compound, space group, case, theory, magnetic moment [μB/atom]
WCl₄, No. 2, -, r²SCAN+U+rVV10, 0.00
RuCoCuAl, No. 99, +4.5% shear strain between [001] and [110], DFT-r2SCAN, 0.54
MgVO₂, No. 166, -, HSEsol, 0.00
CuMg(SO₄)₂, No. 14, -, r²SCAN+U, 0.00
Bi₇NbSi₈O₂₈, No. 1, -, HSEsol, 0.05
AgBiCuO₄, No. 74, -, DFT-r2SCAN, 0.14
LaCuO₃, No. 62, -, DFT-r2SCAN, 0.00
Sr₂AlRhO₆, No. 225, -, DFT-r2SCAN, 0.00